Calculated properties

Ca$_2$MnIr$_4$P$_3$ (space group P$\bar{4}$m2) was studied in DFT-r2SCAN, where its average volume of calcium atoms by Bader partitioning equals 12.1 Å3, its average volume of manganese atoms by Bader partitioning equals 11.1 Å3, its average volume of iridium atoms by Bader partitioning equals 20.4 Å3 and its average volume of phosphorus atoms by Bader partitioning equals 15.1 Å3.
C$_2$H$_7$O$_8$P$_2$Yb (space group P$\bar{1}$) was studied in r2SCAN+rVV10, where its average volume of ytterbium atoms by Bader partitioning equals 12.5 Å3, its average volume of hydrogen atoms by Bader partitioning equals 3.8 Å3, its average volume of carbon atoms by Bader partitioning equals 9.1 Å3, its average volume of phosphorus atoms by Bader partitioning equals 3.5 Å3 and its average volume of oxygen atoms by Bader partitioning equals 16.8 Å3.
YPd$_{12}$Sn$_3$ (space group P4/mmm) was studied in DFT-r2SCAN, where its average volume of yttrium atoms by Bader partitioning equals 13.1 Å3, its average volume of palladium atoms by Bader partitioning equals 16.8 Å3 and its average volume of tin atoms by Bader partitioning equals 15.6 Å3.
Within DFT-r2SCAN, NaLaEuH6 (space group P3) is found to have an average volume of sodium atoms by Bader partitioning of 10.0 Å3, an average volume of lanthanum atoms by Bader partitioning of 21.1 Å3, an average volume of europium atoms by Bader partitioning of 19.9 Å3 and an average volume of hydrogen atoms by Bader partitioning of 11.5 Å3.
Mg$_{16}$Al$_{13}$ (space group Cm) was studied in DFT-r2SCAN, where its average volume of magnesium atoms by Bader partitioning equals 8.1 Å3 and its average volume of aluminum atoms by Bader partitioning equals 33.6 Å3.
Within r2SCAN+rVV10, PtAu$_2$Bi$_6$ (space group P$\bar{3}$1m) is found to have an average volume of platinum atoms by Bader partitioning of 27.1 Å3, an average volume of gold atoms by Bader partitioning of 25.1 Å3 and an average volume of bismuth atoms by Bader partitioning of 29.5 Å3.
Within r2SCAN+rVV10, Ag$_2$AsPS$_4$ (space group P1) is found to have an average volume of silver atoms by Bader partitioning of 21.9 Å3, an average volume of arsenic atoms by Bader partitioning of 20.6 Å3, an average volume of phosphorus atoms by Bader partitioning of 18.9 Å3 and an average volume of sulfur atoms by Bader partitioning of 24.7 Å3.
Y$_2$RhIrGe$_2$ (space group Pmc2$_1$) was studied in DFT-r2SCAN, where its average volume of yttrium atoms by Bader partitioning equals 14.8 Å3, its average volume of rhodium atoms by Bader partitioning equals 21.6 Å3, its average volume of iridium atoms by Bader partitioning equals 24.3 Å3 and its average volume of germanium atoms by Bader partitioning equals 18.4 Å3.
Ba$_2$CaZn$_3$F$_{12}$ (space group R$\bar{3}$m) was studied in DFT-r2SCAN, where its average volume of barium atoms by Bader partitioning equals 25.5 Å3, its average volume of calcium atoms by Bader partitioning equals 12.5 Å3, its average volume of zinc atoms by Bader partitioning equals 8.5 Å3 and its average volume of fluorine atoms by Bader partitioning equals 14.0 Å3.
Within DFT-r2SCAN, Sr$_2$Ni$_3$PdAs$_4$ (space group P$\bar{4}$m2) is found to have an average volume of strontium atoms by Bader partitioning of 17.1 Å3, an average volume of nickel atoms by Bader partitioning of 14.0 Å3, an average volume of palladium atoms by Bader partitioning of 18.9 Å3 and an average volume of arsenic atoms by Bader partitioning of 20.8 Å3.
HoIr$_3$B$_2$ (space group P6/mmm) was studied in DFT-r2SCAN, where its average volume of holmium atoms by Bader partitioning equals 14.2 Å3, its average volume of iridium atoms by Bader partitioning equals 17.2 Å3 and its average volume of boron atoms by Bader partitioning equals 6.9 Å3.
Sc$_2$TiNi$_3$ (space group Immm) was studied in DFT-r2SCAN, where its average volume of scandium atoms by Bader partitioning equals 11.4 Å3, its average volume of titanium atoms by Bader partitioning equals 10.0 Å3 and its average volume of nickel atoms by Bader partitioning equals 19.5 Å3.
TlThF$_5$ (space group P2$_1$/c) was studied in DFT-r2SCAN, where its average volume of thallium atoms by Bader partitioning equals 29.4 Å3, its average volume of thorium atoms by Bader partitioning equals 16.0 Å3 and its average volume of fluorine atoms by Bader partitioning equals 14.0 Å3.
Ca$_4$Al$_6$O$_{12}$S (space group I$\bar{4}$3m) was studied in DFT-r2SCAN, where its average volume of calcium atoms by Bader partitioning equals 14.2 Å3, its average volume of aluminum atoms by Bader partitioning equals 3.5 Å3, its average volume of oxygen atoms by Bader partitioning equals 19.8 Å3 and its average volume of sulfur atoms by Bader partitioning equals 51.1 Å3.
AgGeTe$_3$ (space group Cc) was studied in r2SCAN+rVV10, where its average volume of silver atoms by Bader partitioning equals 24.6 Å3, its average volume of germanium atoms by Bader partitioning equals 19.9 Å3 and its average volume of tellurium atoms by Bader partitioning equals 36.5 Å3.
Within DFT-r2SCAN, CrSbS$_2$ (space group R$\bar{3}$m) is found to have an average volume of chromium atoms by Bader partitioning of 9.4 Å3, an average volume of antimony atoms by Bader partitioning of 29.1 Å3 and an average volume of sulfur atoms by Bader partitioning of 22.8 Å3.